Formula, Space group, Functional, Reflectivity for light of wavelength 450 nm [%], Reflectivity for light of wavelength 550 nm [%], Reflectivity for light of wavelength 633 nm [%], Reflectivity for light of wavelength 650 nm [%]
cubic Ru2ZrIn, #225, r2SCAN, 47, 45, 56, 55
tetragonal InGa6, #125, r2SCAN, 86, 86, 86, 85
tetragonal Y5Ir2Zn, #140, r2SCAN, 55, 56, 59, 59
orthorhombic CaPdGa2, #63, r2SCAN, 54, 50, 57, 57
tetragonal Fe4Rh2GaSi, #115, r2SCAN, 45, 57, 63, 63
orthorhombic Ni6B2P, #71, r2SCAN, 51, 54, 54, 55
RuRh5Pt2, I4/mmm, r2SCAN, 76, 80, 81, 81
C40 VSi2, -, r2SCAN, 44, 50, 51, 52
rhombohedral YMgRh4Sb2, #166, r2SCAN, 45, 50, 51, 51
monoclinic Y6AsSe5, #12, r2SCAN, 8, 30, 65, 69
monoclinic TiMoGe4, #12, r2SCAN, 55, 52, 53, 54
tetragonal La2MgNi4As3, #115, r2SCAN, 45, 47, 45, 44
stannite Cu2CdSnSe4, -, r2SCAN, 25, 25, 25, 25
NiRh3, Pmmm, r2SCAN, 75, 79, 81, 81
Hf2Ni6Pt, C2/m, r2SCAN, 56, 56, 58, 59
orthorhombic Ca2NiAg, #38, r2SCAN, 58, 58, 61, 60
Ti3Pd, Pm-3n, r2SCAN, 46, 63, 67, 67
tetragonal Fe2AlGe, #123, r2SCAN, 45, 44, 49, 49
tetragonal YPtGa2Al4, #123, r2SCAN, 51, 53, 56, 56
hexagonal LaAgSn, #186, r2SCAN, 54, 50, 55, 56
rhombohedral Mg2ZrCu9, #166, r2SCAN, 61, 69, 72, 73
cubic LiPtAl2, #225, r2SCAN, 23, 27, 82, 85
tetragonal La2Pd5Cu2, #123, r2SCAN, 48, 48, 49, 49
tetragonal SrScIn2, #123, r2SCAN, 53, 58, 58, 58